Computed values

[DFT (r2SCAN)] Ru15O32 in Fmmm: volume of the conventional unit cell (Z = 4) = 2019 Å³, volume per atom = 10.74 Å³
[DFT (r2SCAN)] SrUO4 in Pbcm: volume of the conventional unit cell (24 atoms) = 358.6 Å³
[HSE06+D3] AtBr2F in Cmc21 (remark: doubtful: it relaxed to a cell whose proportions differ from the given one's by over 8%): volume of the conventional unit cell = 504.4 Å³, number of formula units Z = 4
[DFT (PBE)] HfGeO4 in I41md: volume of the conventional unit cell = 272.3 Å³, number of formula units Z = 4
[MACE-MPA-0 (machine-learned potential)] BaSb2O6 in P-31m: volume of the conventional unit cell (Z = 1) = 148.0 Å³, volume per atom = 16.44 Å³
[DFT (r2SCAN)] SrAuZn2Sn in I4mm: volume of the conventional unit cell = 226.7 Å³, number of formula units Z = 2
[DFT (r2SCAN)] SnH in P42/mmc (remark: doubtful: it relaxed to a cell whose proportions differ from the given one's by over 8%): volume of the conventional unit cell (Z = 2) = 66.99 Å³
[DFT (r2SCAN)] Ta2V3Co in R-3m: volume of the conventional unit cell (hexagonal axes, 18 atoms) = 258.8 Å³